Task: estimate the r²SCAN result for Sr$_{2}$CuCrO$_{3}$S (P4/nmm).
Answer: hole mass (in the ab plane) 2.6 m_e

Q: What does r²SCAN+rVV10 give for C$_{6}$H$_{14}$Cl$_{2}$N$_{2}$O$_{2}$Pt (Pc)?
A: The hole mass (along a) is 16 m_e and the hole mass (normal to the ab plane) is 40 m_e.